* YCaAsSe [R3m]: r2SCAN+rVV10 shortest Y–As bond length 2.84 Å, shortest Ca–As bond length 2.95 Å, shortest Y–Se bond length 2.97 Å
* TiLi₂Na₂S₄ [I-42m]: r2SCAN meta-GGA shortest Ti–S bond length 2.25 Å, shortest Li–S bond length 2.49 Å, shortest Na–S bond length 2.75 Å
* CoTcCsP₂ [I-4m2]: r2SCAN meta-GGA shortest Co–P bond length 2.26 Å, shortest Tc–P bond length 2.26 Å, shortest Cs–P bond length 3.71 Å
* GaInZn₂Sr [I4mm]: r2SCAN meta-GGA shortest Zn–Ga bond length 2.57 Å, shortest In–Ga bond length 2.72 Å, shortest Sr–Ga bond length 3.41 Å
* Pt₃CoZr₂Si₄ [P-4m2]: r2SCAN meta-GGA shortest Pt–Si bond length 2.37 Å, shortest Co–Si bond length 2.39 Å, shortest Zr–Si bond length 2.84 Å
* Sc2NiSi [Amm2]: r2SCAN meta-GGA shortest Ni–Si bond length 2.42 Å, shortest Sc–Ni bond length 2.75 Å, shortest Sc–Si bond length 2.75 Å
* lead dioxide (PbO₂) [I4/m]: r2SCAN meta-GGA shortest Pb–O bond length 2.16 Å
* Al₇Cu₅Eu [Imm2]: r2SCAN meta-GGA shortest Cu–Al bond length 2.50 Å, NN Cu–Cu separation 2.52 Å, NN Al–Al separation 2.64 Å, shortest Eu–Al bond length 3.00 Å